Computed values

r2SCAN meta-GGA gives interstitial hydrogen in O0.5714In0.1429Ga0.1429Zn0.1429 glass (site-averaged, E_F − E_VBM = 0, H2 molecules as the reservoir) (remark: the same calculation in HSE06 failed its lab check; a learned potential made the glass; only 5 of 12 sites gave a value) a ΔE_f (charge state -1) of 2.83 eV.
r²SCAN+U predicts that AgUF₆ (space group R-3, No. 148) has a magnetic moment per atom of 0.12 μ_B/atom.
r2SCAN meta-GGA gives Sc₂S₃ (space group C2/m, No. 12) a per-atom electron population of the occupied Sc(3d) states of 1.6, a per-atom electron population of the occupied S(3p) states of 4.8 and an occupied S 3p band centre relative to the VBM of -2.22 eV.
r²SCAN+U gives YCu₃Pd₄O₁₂ (space group Im-3, No. 204) a η_Q(O) of 0.91, an O quadrupolar coupling constant C_Q (absolute value) of 7.79 MHz and a highest nuclear quadrupole resonance frequency of oxygen of 2.09 MHz.
BEEF-vdW predicts that neutral Va_Ge (5-fold site) in BaMg₄Ge₃ (space group P4/mmm, No. 123) (32-atom cell, chemical potentials of the pure elements) (remark: doubtful: it includes the strain energy of another functional's geometry) has an E_f of 1.71 eV.
r2SCAN meta-GGA predicts that Nb₂SnB₂ (space group Immm, No. 71) has a rigidity modulus of 91 GPa and an elastic modulus (E) of 229 GPa.
r²SCAN+rVV10 predicts that LaSe(100)/AlB2-type YSi₂(10-10) has a work of separation W_sep of 1.37 J/m2, a shortest distance across the interface of 2.90 Å and a contact potential difference Φ(LaSe) − Φ(YSi₂) of -2.26 eV.
r2SCAN meta-GGA gives Al_Ti–N_O in anatase TiO₂ a metastable (5+/4+) level relative to the valence band maximum of 0.29 eV, a metastable (4+/3+) level relative to the valence band maximum of 1.59 eV, a metastable (3+/2+) level relative to the valence band maximum of 1.64 eV, a metastable (2+/+) level relative to the valence band maximum of 1.20 eV and a metastable (−/2−) level relative to the valence band maximum of 1.30 eV.
DD-RSH-CAM gives Y on Cd's site in CdS (space group P63mc) (site 2a at 0 0 0) a (+/0) level relative to the valence band maximum of 2.74 eV and a (+/0) level's depth below the conduction band minimum of 0.03 eV.
r2SCAN meta-GGA predicts that Be(OH)₂ (space group P2₁2₁2₁, No. 19) (at T = 300 K) has a lattice thermal conductivity (κ_l) along [100] of 12 W/m-K, a lattice thermal conductivity κ_l in the b direction of 13 W/m-K and a lattice thermal conductivity κ_l in the c direction of 10 W/m-K.
r2SCAN meta-GGA predicts that LaFe₂Al₉ (space group P6/mmm, No. 191) has a d ln M/d ln V of 4.80 and a B of 92.5 GPa.
r2SCAN meta-GGA gives Mg₂PtGe (space group P2₁/m, No. 11) a width of the energy range where the principal components of Re ε differ in sign of 0.00 eV and a ⟨ε_2^inter⟩ (800–2500 nm) of 27.
r2SCAN meta-GGA predicts that Cu₇Ga (space group Fm-3m, No. 225) has a stiffness coefficient c11 of 193 GPa, a stiffness coefficient c12 of 138 GPa and a stiffness coefficient c44 of 86.7 GPa.
r2SCAN meta-GGA gives orthorhombic CaGeO₃ perovskite a vibrational frequency with the highest IR intensity of 287 cm^-1, a band strength A of the most intense IR absorption of 599 km/mol, a summed IR intensity ΣI_IR of 4298 km/mol and a highest polar LO phonon frequency of 763 cm^-1.
r²SCAN+D3(BJ) predicts that an atomically thin sheet of Hf₂ZrS₂Se₄ (space group C2/m, No. 12) (2-layer) has a direction-averaged hole mass m_h (harmonic mean) of 0.216 m₀.
r2SCAN meta-GGA predicts that Ba₄B₂ON₄ (310) (space group Cmce, No. 64) (N termination above Ba) has an outward shift δz of outer N atoms with respect to mid-slab of -1.17 Å.
r2SCAN meta-GGA gives Ta2FeCoRh2Zn2 (space group P-4m2) a mean net atomic charge of Ta from Bader analysis of 1.28 e, a mean net atomic charge of Fe from Bader analysis of -0.24 e, a mean net atomic charge of Co from Bader analysis of -0.34 e, a mean net atomic charge of Rh from Bader analysis of -1.16 e and a mean net atomic charge of Zn from Bader analysis of 0.17 e.
r²SCAN+rVV10 predicts that Sr5Se7 (space group P-1) has an energy above the convex hull of 121 meV/atom, a cohesion energy of 4.25 eV per atom and a crystal density of 4.37 g cm⁻³.
r²SCAN + spin-orbit coupling predicts that Ni2In-type CaH2 (space group P63/mmc) has an undoped electrical conductivity over relaxation time at 600 K of 0.00017 ×10¹⁸ per Ω m s and an undoped electrical conductivity over relaxation time at 900 K of 0.011 ×10¹⁸ per Ω m s.
strained cells' levels (r²SCAN, without spin-orbit coupling) gives SnGeTeSe (space group Pmn2₁, No. 31) (temperature: 900, bands: hse06, carriers: holes, doping: 19) a deformation potential constant for holes of 2.8 eV.
r²SCAN+rVV10 gives a MoTeSe/PtTe₂ heterobilayer an E_b of 16.2 meV Å⁻², an interface spacing of 3.59 Å and an interface dipole energy of 0.0999 eV.
DFT (PBEsol) gives ScGa₂N₃ (space group Imm2, No. 44) (remark: doubtful) a direction-averaged hole mass m_h (harmonic mean) of 1.967 m₀.
r²SCAN + spin-orbit coupling gives FeOCl-type ZrNI an intrinsic Seebeck coefficient along the a axis at 900 K of 107 μV K⁻¹, an intrinsic b-axis thermopower at 900 K of -581 μV K⁻¹ and an intrinsic Seebeck coefficient along the c axis at 900 K of 1054 μV K⁻¹.
r2SCAN meta-GGA predicts that Ti₄NbZn₃ (space group Pmmm, No. 47) has a rigidity modulus of 53.2 GPa, an elastic modulus (E) of 139 GPa, a Poisson's ratio (μ) of 0.31, a crystal density of 6.27 g cm⁻³, a B of 120 GPa and a Ranganathan–Ostoja-Starzewski anisotropy index of 1.7.